r²SCAN run on SrCu2O2 (space group No. 141) finished: total spin moment = 0.00 μB/formula unit
r²SCAN run on Sr4BiO7 (space group No. 4) (remark: the magnetic order is undecided) finished: magnetic moment = 1.00 μB per formula unit